Calculated properties

Rb2YPuSe4 in P2/m, No. 10 by r2SCAN+rVV10 shifted to the HSE06 gap => calculated energy difference ΔE (absorption onset minus band gap) 0.25 eV, direct-transition absorption onset at α = 10 × 10⁴ cm⁻¹ 3.50 eV, α_dir(589 nm) 0.093 per μm, ideal solar conversion efficiency of a 0.5 micron thick PV cell without phonon-assisted absorption 15.0 %
Ba6BiSb2P in P21/c, No. 14 by r2SCAN+rVV10 shifted to the HSE06 gap => calculated energy difference ΔE (absorption onset minus band gap) 0.17 eV, direct-transition absorption onset at α = 10 × 10⁴ cm⁻¹ 1.84 eV, α_dir(589 nm) 22 per μm, ideal solar conversion efficiency of a 0.5 micron thick PV cell without phonon-assisted absorption 28.7 %
Cu6NbVTe8 in P-42m, No. 111 by r2SCAN+rVV10 shifted to the HSE06 gap => calculated energy difference ΔE (absorption onset minus band gap) 0.33 eV, direct-transition absorption onset at α = 10 × 10⁴ cm⁻¹ 1.90 eV, α_dir(589 nm) 28 per μm, ideal solar conversion efficiency of a 0.5 micron thick PV cell without phonon-assisted absorption 23.0 %
Lu2MgFeO6 in P-1, No. 2 by r2SCAN+U shifted to the HSE06 gap => calculated energy difference ΔE (absorption onset minus band gap) 0.70 eV, direct-transition absorption onset at α = 10 × 10⁴ cm⁻¹ 3.00 eV, α_dir(589 nm) 0.00 per μm, ideal solar conversion efficiency of a 0.5 micron thick PV cell without phonon-assisted absorption 8.1 %